Calculated properties

CoNi3Cu4 (space group Cmm2) was studied in BEEF-vdW (remark: another spin order may be lower), where its net magnetic moment equals 2.71 μB per formula unit.

ThAu2Tl (space group Fm-3m, no. 225) was studied in r2SCAN meta-GGA, where its total magnetic moment equals 0.00 μB/formula unit.

Sr3Ge2Si2Te (space group I-42m) was studied in r2SCAN+rVV10, where its magnetic moment equals 0.00 μB/formula unit.

Ti3Fe3Al2 (space group R-3m, no. 166) was studied in r2SCAN meta-GGA, where its net magnetic moment equals 3.4 μB per formula unit.

Ge2SiP4 (space group Pnma, no. 62) was studied in r2SCAN+rVV10, where its magnetic moment equals 0.00 μB per formula unit.

Within r2SCAN meta-GGA, CaInI3 (space group Cmcm, no. 63) is found to have a magnetic moment of 0.00 μB per formula unit.

Within r2SCAN meta-GGA, NbVMn2 (space group Pmma, no. 51) is found to have a magnetic moment per formula unit of 1.35 μB.

CaAgReO5 (space group P4/nmm, no. 129) was studied in r2SCAN meta-GGA, where its M_tot equals 0.00 μB per formula unit.

Mn2AlO6 (space group P42/mnm, no. 136) was studied in r2SCAN meta-GGA (remark: the magnetic order is undecided), where its net moment per formula unit equals 0.00 μB.

B2S3 (space group P-6c2) was studied in vdW-DF3-opt2, where its total magnetic moment equals 0.00 μB per formula unit.

Within r2SCAN meta-GGA, Nb6Ga3N2 (space group P63/mcm, no. 193) is found to have a total magnetic moment of 0.00 μB per formula unit.

Ir2WO7 (space group Pc, no. 7) was studied in r2SCAN+rVV10 (remark: the magnetic order is undecided), where its total magnetic moment per formula unit equals 0.2 μB.

TiTaNi4 (space group F-43m) was studied in rSCAN (remark: another spin order may be lower), where its net magnetic moment equals 1.75 μB per formula unit.

CePd2GaSi (space group P4/nmm, no. 129) was studied in r2SCAN meta-GGA (remark: the magnetic order is undecided), where its net moment equals 0.00 μB/formula unit.

Pt2Sn (space group P4/mmm, no. 123) was studied in r2SCAN+rVV10, where its total magnetic moment equals 0.00 μB per formula unit.

MnFeNiGa (space group F-43m, no. 216) was studied in r2SCAN meta-GGA, where its total magnetic moment equals 4.10 μB/formula unit.

Within r2SCAN meta-GGA, NbCo4Ir (space group F-43m) is found to have a net magnetic moment of 7.5 μB/formula unit.

Within r2SCAN meta-GGA, Ti5B2O3 (space group Cmmm, no. 65) is found to have a total magnetic moment of 0.00 μB per formula unit.

inverse Heusler Fe2CoAl was studied in r2SCAN meta-GGA, where its net magnetic moment equals 6.2 μB/formula unit.

IrRhPt2O8 (space group Immm, no. 71) was studied in optB86b-vdW, where its total magnetic moment equals 0.18 μB per formula unit.

Within DFT-LDA, UAu2 (space group Cmmm, no. 65) is found to have a net magnetic moment of 0.00 μB/formula unit.

AgCoF6 (space group P-1, no. 2) was studied in r2SCAN+U, where its magnetic moment equals 2.0 μB per formula unit.

Rb2CeCoO4 (space group I-4) was studied in r2SCAN+U, where its total spin moment per formula unit equals 0.00 μB.

Within optB88-vdW, Ni2OSBr2 (space group Pmm2, no. 25) is found to have a magnetic moment of 0.41 μB per formula unit.

Ni2PBr (space group P-6m2, no. 187) was studied in rev-vdW-DF2 (remark: another spin order may be lower), where its net moment per formula unit equals 0.73 μB.

Within r2SCAN meta-GGA, LiSr2Mg2AlN4 (space group P21/c, no. 14) is found to have a total spin moment per formula unit of 0.00 μB.

Within MVS, CoV2S6 (space group C2/m) (remark: other calculations of this phase find no net moment) is found to have a total magnetic moment of 1.00 μB per formula unit.

NaLaS2 (space group R-3m, no. 166) was studied in DFT (PBEsol), where its net magnetic moment equals 0.00 μB/formula unit.

CdGa6GeAs8 (space group Imm2, no. 44) was studied in r2SCAN meta-GGA, where its magnetic moment equals 0.00 μB per formula unit.

CaFeO2 (space group P4/mmm) was studied in revPBE (remark: other calculations of this phase find no net moment), where its magnetic moment equals 3.09 μB/formula unit.

FeGa (space group Pm-3m, no. 221) was studied in DFT (PBEsol), where its total magnetic moment equals 0.67 μB/formula unit.

Ba6Fe8S15 (space group I4/m) was studied in r2SCAN+rVV10, where its total magnetic moment per formula unit equals 0.00 μB.